Calculated properties

compound & symmetry & system & theory & remark & result \\
\hline
CdI2-type CoBr$_2$ & - & - & r²SCAN+rVV10 & - & shear modulus of a randomly oriented polycrystal 13.6 GPa; aggregate Young's modulus 34.7 GPa; effective isotropic Poisson ratio 0.279; C$_{11}$ 73.6 GPa; C$_{12}$ 27.4 GPa; C$_{13}$ 9.7 GPa \\
C$_{12}$H$_{10}$Dy$_2$O$_{16}$ & P-1 & - & r²SCAN+rVV10 & 4f levels left out & calculated change in the smallest direct energy gap per unit volumetric strain 0.13 eV; bulk modulus −V(∂P/∂V) 37.1 GPa \\
cobalt germanide Co$_8$Ge & I4/mmm & (100) face, outermost layer half a layer of Co$_2$Ge, subsurface Co & DFT (r2SCAN) & - & mean in-plane tensile surface stress 2.6 N/m \\
LaP(100) (Fm-3m) with an AuSn(10-10) (P6$_3$/mmc) overlayer & - & - & r²SCAN+rVV10 & this method failed a lab check: work of separation & work of separation per unit area 1.14 J m⁻² \\
delafossite CuGaO$_2$ & R-3m & - & DFT (r2SCAN) & - & NN Cu–O separation 1.85 Å; NN Ga–O separation 1.99 Å \\
LaAl$_{11}$ intermetallic & I4$_1$/amd & - & DFT (r2SCAN) & - & atomic volume 18.1 Å3/atom \\
aluminum nitride AlN & - & substitutional Sc on the Al site complexed with a vacancy on the N sublattice & hybrid DFT (HSE06) & - & total magnetic moment in charge state +3 0 μ_B; total magnetic moment in charge state +2 1 μ_B; total magnetic moment in charge state +1 0 μ_B; total magnetic moment in charge state 0 1 μ_B; total magnetic moment in charge state -1 2 μ_B; total magnetic moment in charge state -2 1 μ_B \\
Ba$_2$IrCuGa$_6$ intermetallic & R-3m & - & DFT (r2SCAN) & - & stiffness coefficient c$_{11}$ 129 GPa; stiffness coefficient c$_{12}$ 55.9 GPa; stiffness coefficient c$_{13}$ 41.8 GPa; stiffness coefficient c$_{33}$ 108 GPa; stiffness coefficient c$_{44}$ 32.6 GPa; stiffness coefficient c$_{14}$ -18.1 GPa \\
lanthanum scandium oxide La$_4$Sc$_2$O & I4/mmm & - & hybrid DFT (HSE06) & - & atomic volume 31.4 Å3/atom \\
TiRh$_4$Zn$_3$ intermetallic & P4/mmm & - & DFT (r2SCAN) & - & V$_{zz}$ at the Ti nucleus -0.18 ×10²¹ V/m²; asymmetry parameter η of the Ti EFG tensor 0.00; Ti quadrupolar coupling constant C$_Q$ (absolute value) 1.05 MHz; Ti NQR frequency ν$_{NQR}$ (highest line) 0.224 MHz; V$_{zz}$ at the Rh nucleus -2.91 ×10²¹ V/m²; asymmetry parameter η of the Rh EFG tensor 0.89 \\
barium calcium iron fluoride BaCaFeF$_7$ & P2$_1$/c & (11-1) face & r²SCAN+U & - & surface energy γ 0.47 J m⁻² \\
CuCrP$_2$Se$_6$ & C2 & - & hybrid DFT (HSE06) & - & calculated energy band gap of an isolated layer 1.75 eV \\
ordered PdIn$_{0.5}$Ga$_{2.5}$ & Immm & - & DFT (r2SCAN) & metallic, and in good metals electrons carry most of the heat & B/G 5.00; v$_l$ 3.80 km/s; transverse sound velocity 1.51 km/s; mean sound velocity v$_m$ 1.71 km/s; Debye temperature (Θ$_D$) 196 K; lower limit of lattice thermal conductivity 0.56 W m-1 K-1 \\
ordered Mg$_{0.5}$Cd$_{0.5}$O & Pmmn & - & DFT (r2SCAN) & - & bulk modulus 155 GPa \\
cesium sodium plutonium chloride CsNa$_2$PuCl$_6$ & R3 & - & r²SCAN+rVV10 & - & calculated min. direct gap 1.10 eV; calculated band gap in the presence of spin-orbit coupling 0.95 eV \\
Cu2Cd Laves phase & P63/mmc & - & DFT (r2SCAN) & - & ħω_p 6.92 eV; root-mean-square Fermi velocity 8.80 ×10⁵ m/s; ρ$_0$ × λ 9.74 ×10⁻¹⁶ Ω m²; minimum plasma energy ħω_p 6.33 eV; maximum plasma frequency 7.20 eV; electrical resistivity times electron mean free path (ρ·λ) for transport along the best axis 9.18 ×10⁻¹⁶ Ω m² \\